## ordered GeTe0.5Se0.5 (R-3m), Ge 3d5/2 core level
HSE06 results
binding energy from the valence band top: 29.69 eV

## K4MnAs2S8 (P2/c)
r2SCAN+rVV10 results
electron mass (at 29° from [101]): 7.0 m_e
electron mass (along b): 15 m_e
electron mass (at 17° from [10−1]): 36 m_e